Computed values

CdCrF6 (R-3)
functional: PET-OMat-S (machine-learned potential)
lowest ω<sub>opt</sub>(Γ) (< 0 if imaginary): 100.4 cm^-1

Ba<sub>2</sub>BrKO<sub>6</sub> (R-3, No. 148)
functional: PBEsol
lowest ω<sub>opt</sub>(Γ) (< 0 if imaginary): 47.19 cm^-1
mean electronic dielectric constant ε<sub>∞</sub>: 3.905
spectral reflectance at 589 nm: 13.96 %
real refractive index (589 nm): 2.192
optical extinction coefficient at a wavelength of 589 nm: 0.035
real refractive index (193 nm): 2.636

As<sub>2</sub>Mn<sub>3</sub>O<sub>2</sub>Sr<sub>2</sub> (I-4m2, No. 119)
functional: PBEsol
lowest ω<sub>opt</sub>(Γ) (< 0 if imaginary): 89.44 cm^-1

B<sub>2</sub>Ta (P6<sub>3</sub>/mmc, No. 194)
functional: PBEsol
lowest ω<sub>opt</sub>(Γ) (< 0 if imaginary): 92.41 cm^-1

Cu<sub>6</sub>HfMg<sub>3</sub>Ti<sub>2</sub> (Cmmm, No. 65)
functional: MACE-MPA-0 (machine-learned potential)
lowest ω<sub>opt</sub>(Γ) (< 0 if imaginary): 59.68 cm^-1

AuFeP<sub>2</sub>Sr<sub>2</sub> (P-6m2, No. 187)
functional: HSE06
remark: not the ground state; doubtful: the run may have ended in a false, metastable or unconverged electronic or spin state
lowest ω<sub>opt</sub>(Γ) (< 0 if imaginary): -240.2 cm^-1

AsCd<sub>3</sub>ClI<sub>2</sub> (Pm, No. 6), with the lattice vectors of Cd<sub>3</sub>SbClI<sub>2</sub>
functional: PBEsol
lowest ω<sub>opt</sub>(Γ) (< 0 if imaginary): 26.45 cm^-1

C<sub>3</sub>Ti<sub>4</sub>V<sub>2</sub> (P31m, No. 157)
functional: HSE06
lowest ω<sub>opt</sub>(Γ) (< 0 if imaginary): 165.2 cm^-1

KLiO (P4/nmm, No. 129)
functional: LDA
lowest ω<sub>opt</sub>(Γ) (< 0 if imaginary): 145.1 cm^-1

TiPtCoAl (F-43m)
functional: PET-OMat-S (machine-learned potential)
remark: not the ground state
lowest ω<sub>opt</sub>(Γ) (< 0 if imaginary): 140.6 cm^-1

CNb<sub>2</sub>Sb MAX phase
functional: SevenNet-0 (machine-learned potential)
lowest ω<sub>opt</sub>(Γ) (< 0 if imaginary): 41.60 cm^-1

CdCsNaTe<sub>2</sub> (I-4m2, No. 119)
functional: PBEsol
lowest ω<sub>opt</sub>(Γ) (< 0 if imaginary): 45.29 cm^-1

Br<sub>3</sub>H<sub>4</sub>NSn (R3, No. 146)
functional: MACE-MPA-0 (machine-learned potential)
lowest ω<sub>opt</sub>(Γ) (< 0 if imaginary): 41.31 cm^-1

KAuCdTe2 (P2/c)
functional: PET-MAD-S 1.6 (machine-learned potential)
lowest ω<sub>opt</sub>(Γ) (< 0 if imaginary): 28.35 cm^-1

AgCuInSc (F-43m, No. 216), biaxially strained by -2% in the (001) plane
functional: HSE06
lowest ω<sub>opt</sub>(Γ) (< 0 if imaginary): 106.1 cm^-1

ReTa<sub>2</sub>V<sub>3</sub> (R-3m, No. 166)
functional: r2SCAN
lowest ω<sub>opt</sub>(Γ) (< 0 if imaginary): 146.4 cm^-1

SSe<sub>5</sub>SnTi<sub>2</sub> (P3m1, No. 156)
functional: rVV10
lowest ω<sub>opt</sub>(Γ) (< 0 if imaginary): 18.30 cm^-1

Mg<sub>2</sub>PbSc (P4/mmm, No. 123), with the lattice vectors of Mg<sub>2</sub>ScSn
functional: LDA
lowest ω<sub>opt</sub>(Γ) (< 0 if imaginary): 136.1 cm^-1

Al<sub>9</sub>Mo<sub>2</sub>Ti (Fmmm, No. 69)
functional: HSE06
lowest ω<sub>opt</sub>(Γ) (< 0 if imaginary): 121.6 cm^-1

L12-ordered CoPd<sub>3</sub>
functional: r2SCAN
lowest ω<sub>opt</sub>(Γ) (< 0 if imaginary): 141.4 cm^-1

ScMn2In4 (I4/mmm)
functional: MACE-MPA-0 (machine-learned potential)
lowest ω<sub>opt</sub>(Γ) (< 0 if imaginary): 50.91 cm^-1

ScLaPt2Al2 (P-3m1), at 12 GPa
functional: HISS
lowest ω<sub>opt</sub>(Γ) (< 0 if imaginary): 85.89 cm^-1

Mg<sub>5</sub>S<sub>3</sub>SeTe (Imm2, No. 44)
functional: PBEsol
lowest ω<sub>opt</sub>(Γ) (< 0 if imaginary): 44.50 cm^-1
mean electronic dielectric constant ε<sub>∞</sub>: 4.655
n<sub>∞</sub> (orientational average): 2.158

Li2HgGeS2Se2 (C2)
functional: r2SCAN
lowest ω<sub>opt</sub>(Γ) (< 0 if imaginary): 45.33 cm^-1

LiO<sub>6</sub>ScSn<sub>2</sub> (R3, No. 146)
functional: PBEsol
lowest ω<sub>opt</sub>(Γ) (< 0 if imaginary): 166.7 cm^-1

cubic KO<sub>3</sub>Ta, [001], [110] shear strain component = +1.2%
functional: r2SCAN
remark: doubtful: two programs disagree under PBEsol
lowest ω<sub>opt</sub>(Γ) (< 0 if imaginary): -31.69 cm^-1

GaNiPt<sub>2</sub> (P4/mmm, No. 123)
functional: PBEsol
lowest ω<sub>opt</sub>(Γ) (< 0 if imaginary): 73.34 cm^-1

NiPdAu2In8 (I4/mmm)
functional: PBEsol
lowest ω<sub>opt</sub>(Γ) (< 0 if imaginary): 61.10 cm^-1

Bi<sub>2</sub>O<sub>6</sub>Sr (P-31m, No. 162), biaxially strained by +1.5% in the (10-10) plane
functional: PET-MAD-S 1.6 (machine-learned potential)
lowest ω<sub>opt</sub>(Γ) (< 0 if imaginary): 92.47 cm^-1

AuInSn2 (P4/mmm)
functional: HSE06
lowest ω<sub>opt</sub>(Γ) (< 0 if imaginary): 34.21 cm^-1

CaGePtSi<sub>2</sub> (I4mm, No. 107), with the lattice vectors of CaNiGeSi<sub>2</sub>
functional: PBEsol
lowest ω<sub>opt</sub>(Γ) (< 0 if imaginary): 98.30 cm^-1

Ba<sub>2</sub>LaSe<sub>6</sub>Ta (R-3, No. 148)
functional: MACE-MPA-0+D3(BJ) (machine-learned potential)
lowest ω<sub>opt</sub>(Γ) (< 0 if imaginary): 22.43 cm^-1